DFT results

According to PET-OMAD-S (machine-learned potential), MgZnS2 (Pm) has a volume of the conventional unit cell of 83.38 Å³ and a number of formula units Z of 1.
According to r2SCAN+rVV10, Ba2AgO2Cl (R-3m, no. 166) has a volume of the unit cell (hexagonal axes) of 460.1 Å³, a number of atoms in the cell of 18 and a volume per atom of 25.56 Å³.
At the DFT-PBEsol level, RbK4F5 (C2/m, no. 12) shows a volume of the unit cell (20 atoms) of 387.1 Å³.
According to PET-OMat-S (machine-learned potential), SnGe3 (P3m1, no. 156) has a unit cell volume (8 atoms) of 216.3 Å³ and a volume per atom of 27.04 Å³.
According to mBEEF, ZrMoSi2C4 (P3m1) has a volume of the unit cell (Z = 1) of 98.95 Å³ and a volume per atom of 12.37 Å³.
According to HSE06+D3, CoO(OH) (R3m, no. 160) has a cell volume (hexagonal axes) of 90.00 Å³ and a number of atoms in the cell of 12.
At the SevenNet-l3i5 (machine-learned potential) level, CsCl-type MgLi shows a unit-cell volume (2 atoms) of 40.34 Å³.
At the DFT-PBEsol level, LaCuGe (P-6m2, no. 187) shows a volume of the conventional unit cell of 63.82 Å³ and a number of formula units Z of 1.
According to r2SCAN+rVV10, sulvanite Cu3NbS4 has a unit cell volume (Z = 1) of 161.0 Å³.
According to MACE-MPA-0 (machine-learned potential), PtCoSi (Pm) has a unit-cell volume of 116.9 Å³ and a number of formula units Z of 3.
At the PBE+U level, Mn2SnO4 (Imma, no. 74) shows a unit cell volume (28 atoms) of 367.1 Å³.
At the DFT-r2SCAN level, Y2Pt3Zn (Fmmm, no. 69) shows a volume of the unit cell of 966.7 Å³ and a number of formula units Z of 8.